DFT results

Task: estimate the r²SCAN+rVV10 result for Pm-3m Ni3Si(111) on P-3m1 BaMg2Sb2(0001).
Answer: minimum atom–atom distance between film and substrate 2.54 Å and interface dipole potential 2.27 eV

Q: What does r²SCAN with HSE06 band edges give for interstitial S in MgZnS2 [Pmc21] (in the growth that favours it most)?
A: The formation energy (E_F = E_g/2) is 1.24 eV.

Q: What does r²SCAN give for NpNi₂Na₂S₄ [C2/m]?
A: The density of states effective mass for electrons is 3.8 m₀, the effective density of states at the conduction band edge at room temperature is 1.9e+20 cm^-3, the energy of the next same-spin conduction band above the lowest conduction band is 0.12 eV, the hole effective mass is 2.7 m₀, the density of states effective mass of holes is 4.4 m₀ and the valence-band effective DOS at room temperature is 2.3e+20 cm^-3.

Q: What does r²SCAN give for TiCr₂MnSe₆ [R3]?
A: The in-plane (ab) hole effective mass is 1.1 m₀ and the m_h* along c is 0.64 m₀.

Task: estimate the r²SCAN+rVV10 result for SrCa2InN [P4/mmm].
Answer: atomic volume 25 Å^3/atom

Task: estimate the r²SCAN result for AlZn₂Pd₈ [C2/m].
Answer: mean Pd Bader volume 16.3 Å³, mean Zn Bader volume 11.1 Å³ and mean Al Bader volume 7.1 Å³

Task: estimate the TM result for Ge₃C [P3̄m1] (on the lattice of Si3C).
Answer: density of states N(E) averaged over approximately E_F ± 0.2 eV 0.223 states/eV per atom

Q: What does r²SCAN give for NiCo₂Y [R3̄m]?
A: The ΔH_f is -0.2 eV atom⁻¹.

Q: What does r²SCAN give for CdCu₂GeSeS₃(112̄) surface [Cm] (Se-terminated, with Ge beneath, from the bulk band edges)?
A: The valence band maximum below the vacuum level is 5.2 eV.

Task: estimate the r²SCAN result for Zn₂AgTi [P4/mmm].
Answer: fractional change in magnetic moment per fractional change in volume 0.86 and bulk modulus 111 GPa

Q: What does r²SCAN+rVV10 give for Co2TiTe3 [P21/m]?
A: The net magnetization is 0.0 μ_B/atom.

Q: What does r²SCAN+U give for AlWO4 [P21/c]?
A: The energy offset ΔE to the next same-spin valence band is 0.07 eV.

Q: What does r²SCAN+rVV10 give for amorphous In55Zn26W19 oxide (remark: a learned potential made the glass)?
A: The harmonic phonon specific heat at 500 K is 0.421 J/(g K) and the harmonic phonon specific heat at 600 K is 0.434 J/(g K).

Task: estimate the r²SCAN result for ZnRhZrSc [P4mm].
Answer: electron occupation of the 3d subshell per scandium atom 1.9, Sc 3d-band center vs. E_F (occupied states) -2.09 eV, electron occupation of the 4d subshell per zirconium atom 3.2, Zr 4d-band center vs. E_F (occupied states) -2.14 eV, electron occupation of the 4d subshell per rhodium atom 8.4 and Rh 4d-band center vs. E_F (occupied states) -3.01 eV

Task: estimate the r²SCAN result for K2PdH2F8 [P21/c].
Answer: energy above the ground-state hull 0.0 meV atom⁻¹, cohesive energy per atom 3.48 eV atom⁻¹ and ρ 3.11 g/cm³

Task: estimate the r²SCAN+U result for ZnGaCrO4 [Imma] (at 600 K).
Answer: κ_L,a 12 W m-1 K-1, LTC along the b-axis 13 W m-1 K-1 and κ_lat (c axis) 12 W m-1 K-1

Task: estimate the r²SCAN result for W₂YLaC₃ [Cm].
Answer: average QTAIM charge of La 1.45 e, average QTAIM charge of Y 1.74 e, average QTAIM charge of W 1.01 e and average QTAIM charge of C -1.74 e

Task: estimate the r²SCAN result for AcCu₃Li₄F₁₂ [Im3̄].
Answer: calculated electronic band gap 0.0 eV

Q: What does HSE06 give for V₂PdNiO₈ [P3̄m1]?
A: The largest unsigned sphere-projected magnetic moment among nickel sites is 1.72 μB.

Q: What does HSE06 give for Cu2ZnO4 [I41/a]?
A: The calculated E_g^dir is 2.05 eV.

Task: estimate the HISS+SOC result for ScYC [P2/m] (+2.4% uniaxial strain along [010], other dimensions held).
Answer: density of states N(E) averaged over approximately E_F ± 0.2 eV 0.301 states/eV per atom, strain energy 7.035 meV atom⁻¹ and uniaxial normal stress (compression negative) 4.607 GPa

Q: What does r²SCAN give for Nb/V site exchange in VNb₄S₈ [P6₃/mmc] (charge: 0)?
A: The total energy change on exchanging the positions of two nearby atoms is 1.23 eV.

Task: estimate the r²SCAN result for orthorhombic platinum silicide [Pnma] (+1% uniaxial strain along [001]).
Answer: lowest Γ-point phonon frequency excluding acoustic modes (imaginary reported as negative) -25.79 cm^-1

Task: estimate the r²SCAN result for a neutral vacancy on the tungsten sublattice (V_W) in CuWO₄ (copper tungstate) [P1̄] (W-rich).
Answer: formation energy 12.2 eV

Task: estimate the r²SCAN result for CaB3O5(OH) [Pna21].
Answer: upper bound on the polarization switching barrier 226 meV atom⁻¹, polar well depth ΔE per atom (upper bound) 204 meV atom⁻¹, upper bound on the ideal switching field 390 MV/cm and energy of the nonpolar reference structure relative to the polar phase 204 meV atom⁻¹

Q: What does r²SCAN+rVV10 give for Mg₀.₂₉Zn₀.₂₉Ga₀.₂₃Hf₀.₁₉O₁.₃₀₅ glass (remark: a learned potential made the glass; this method failed its lab check; its conductivities tend to be low)?
A: The κ_AF(300 K) is 0.807 W m-1 K-1 and the thermal diffusivity κ/(ρc) at room temperature is 0.309 mm²/s.

Task: estimate the r²SCAN result for TcBa₂K₃O₆ [C2/m].
Answer: energy offset ΔE to the next same-spin valence band 0.05 eV

Task: estimate the r²SCAN result for CuRhY₂ [P4/mmm].
Answer: unscreened free-electron (Drude) plasma energy 5.70 eV, position of the lowest plasmon resonance 11.68 eV, plasmonic quality factor −ε_1/ε_2 at 633 nm 0.49, solar absorptance of an opaque sample 40 %, light transmittance τ_v of a 10 nm layer 43 % and width of the energy range where the principal components of Re ε differ in sign 0.00 eV

Q: What does r²SCAN + spin-orbit coupling give for C₁₆H₂₀Cl₂N₄O₄ [C2]?
A: The valence-band spin splitting is 0.00 meV and the spin splitting of the conduction band is 0.00 meV.

Task: estimate the r²SCAN result for K₄IO₅ [I4].
Answer: first-neighbor distance r(I–O) 1.84 Å and first-neighbor distance r(K–O) 2.63 Å

Q: What does r²SCAN give for Al₄CaS₇ [Pmn2₁]?
A: The energy above the ground-state hull is 67 meV atom⁻¹, the cohesive energy per atom is 4.50 eV atom⁻¹ and the ρ is 2.22 g/cm³.

Q: What does r²SCAN give for tetragonal FeMnAs?
A: The reflectivity at 450 nm is 46 %, the reflectivity at 550 nm is 51 %, the reflectivity at 633 nm is 53 % and the reflectivity at 650 nm is 53 %.